Calculated properties

compound & space group & method & remark & result \\
\hline
Li2Nb3O3 & R-3m & r2SCAN & - & unit cell volume (hexagonal axes, 48 atoms) 538.6 Å³ \\
Bi$_3$PtO$_7$ & C222$_1$, no. 20 & r2SCAN & - & cell volume 622.2 Å³; number of atoms in the cell 44 \\
BaPtSi & P63/mmc & r2SCAN & - & cell volume V 152.9 Å³; number of formula units Z 2 \\
K$_2$AgSbO$_4$ & I$\bar{4}$, no. 82 & PBEsol & - & unit-cell volume (Z = 2) 287.9 Å³; volume per atom 18.00 Å³ \\
CsRbIrCl$_4$Br$_2$ & I$\bar{4}$m2, no. 119 & PBEsol & - & unit cell volume (Z = 2) 521.7 Å³ \\
ZnPd(BO$_3$)$_2$ & R$\bar{3}$, no. 148 & r²SCAN+rVV10 & - & volume of the unit cell (hexagonal axes, 30 atoms) 272.4 Å³ \\
Sr$_2$NiGe & R3m, no. 160 & LDA & - & unit cell volume (hexagonal axes, Z = 3) 351.3 Å³ \\
PbZrCO & P3m1 & LDA & - & unit-cell volume 73.47 Å³; number of atoms in the cell 4 \\
Ga$_3$NAs$_2$ & P3m1, no. 156 & SevenNet-l3i5 (machine-learned potential) & - & conventional cell volume 116.2 Å³; number of atoms in the cell 6; volume per atom 19.37 Å³ \\
TiW$_2$C$_3$ & P$\bar{3}$m1, no. 164 & r2SCAN & - & volume of the unit cell (6 atoms) 61.56 Å³; volume per atom 10.26 Å³ \\
MgSnN$_2$ & Pmc2$_1$, no. 26 & r2SCAN & - & unit-cell volume 111.0 Å³; number of atoms in the cell 8 \\
SrGe2 & P-3m1 & HSE06 & - & unit cell volume (3 atoms) 76.32 Å³ \\
CrVF$_6$ & R$\bar{3}$, no. 148 & HSE06 & - & unit-cell volume (hexagonal axes, 24 atoms) 305.6 Å³ \\
NaCuCdS$_2$ & P3m1, no. 156 & PET-OMat-S (machine-learned potential) & - & unit cell volume (5 atoms) 102.9 Å³; volume per atom 20.59 Å³ \\
BaCa$_2$ZnSnSiO$_8$ & P3, no. 143 & rigid-ion Morse (force field) & - & cell volume 191.1 Å³; number of atoms in the cell 14; volume per atom 13.65 Å³ \\
Ti$_2$RuFeO$_6$ & Cm, no. 8 & PBEsol & - & volume of the conventional unit cell 280.4 Å³; number of atoms in the cell 20 \\
Sc$_4$HfN$_5$ & I4/m, no. 87 & r2SCAN & - & unit cell volume 227.6 Å³; number of atoms in the cell 20 \\
bcc SeF6 & Im-3m & PET-MAD-S 1.6+D3(BJ) (machine-learned potential) & - & unit cell volume 208.9 Å³; number of formula units Z 2 \\
Cu$_2$Ge$_3$O$_8$ & C2/m, no. 12 & r²SCAN+U+rVV10 & - & unit cell volume (26 atoms) 276.6 Å³ \\
Ti$_4$SnC$_3$ & P6$_3$/mmc, no. 194 & r²SCAN+rVV10 & - & unit cell volume 198.2 Å³; number of atoms in the cell 16 \\
1T-HfSe2 & P-3m1 & rev-vdW-DF2 & - & unit-cell volume (3 atoms) 75.75 Å³; volume per atom 25.25 Å³ \\
Ti4WCu3 & P4/mmm & EAM (force field) & - & volume of the unit cell 122.2 Å³; number of atoms in the cell 8; volume per atom 15.28 Å³ \\
CdIn32Sn8S31 & P1 & r2SCAN & - & unit cell volume (Z = 1) 1971 Å³ \\
InGaAl2O6 & Cm & PBEsol & - & unit-cell volume (20 atoms) 216.8 Å³ \\
Ni$_2$Cu$_2$In$_5$Bi & P3m1, no. 156 & PBEsol & - & volume of the conventional unit cell 188.8 Å³; number of formula units Z 1 \\
Mn$_6$GaGe & P4/mmm, no. 123 & r2SCAN & - & unit-cell volume (8 atoms) 106.6 Å³; volume per atom 13.32 Å³ \\
PrPd2In & Fm-3m & r2SCAN & doubtful: the run may have ended in a false, metastable or unconverged electronic or spin state & cell volume 325.9 Å³; number of atoms in the cell 16; volume per atom 20.37 Å³ \\
NaTlBi$_4$ & Pmmm, no. 47 & r²SCAN+rVV10 & - & cell volume (6 atoms) 186.1 Å³; volume per atom 31.01 Å³ \\
NaCdVO$_4$ & Cmcm, no. 63 & r2SCAN & - & unit cell volume 374.1 Å³; number of formula units Z 4; volume per atom 13.36 Å³ \\
PdPtAs$_4$ & P2$_1$/c, no. 14 & r2SCAN & - & cell volume 217.9 Å³; number of atoms in the cell 12 \\
weissbergite (TlSbS2) & P-1 & BLYP & - & volume of the unit cell 566.9 Å³; number of formula units Z 4 \\
Mo$_5$RuPtAl & Pmm2, no. 25 & HSE06 & - & volume of the conventional unit cell (8 atoms) 119.1 Å³ \\